First-principles data

When NaCl-type YbSe is calculated with HSE06, the calculated band gap is 0.80 eV. Experimentally, it has an optical gap of 1.5 eV (optical absorption).
We ran r2SCAN+U on CaLaCuGaO5 (Cm) and found that its electrons per atom (filled shells, La 5d) is 1.2, its band centre from the valence band top (filled shells, La 5d) is -3.49 eV, its electrons per atom (filled shells, La 4f) is 0.2, its band centre from the valence band top (filled shells, La 4f) is -2.52 eV, its electrons per atom (filled shells, Cu 3d) is 9.2 and its band centre from the valence band top (filled shells, Cu 3d) is -3.58 eV.